Computed values

Calculations on rock-salt CrN [Fm-3m] with PBEsol (remark: not the ground state) yield a unit cell volume (8 atoms) of 66.62 Å³. With HSE06, we obtain for Ti2IrAl3 [R-3m, no. 166] a conventional cell volume (hexagonal axes) of 274.7 Å³ and a number of formula units Z of 3. Calculations on β-Ag2CdI4 [I-4, no. 82] with r²SCAN yield a unit cell volume (14 atoms) of 534.5 Å³. With r²SCAN+rVV10, we obtain for C10H11BrO3 [Cc, no. 9] a unit cell volume of 932.0 Å³ and a number of atoms in the cell of 100. With LAK, we obtain for NaCl-type InAs a volume of the unit cell (Z = 4) of 193.8 Å³. Calculations on Zn4Se3S [P-43m] with r²SCAN+rVV10 yield a volume of the unit cell of 173.0 Å³, a number of formula units Z of 1 and a volume per atom of 21.63 Å³. With PET-OMat-S (machine-learned potential), we obtain for La6CuAuGa4 [I4/mmm, no. 139] a cell volume V (Z = 2) of 637.1 Å³ and a volume per atom of 26.54 Å³. Calculations on Nd2Cr17C3 [R-3m, no. 166] with PBE yield a conventional cell volume (hexagonal axes, Z = 3) of 847.4 Å³ and a volume per atom of 12.84 Å³.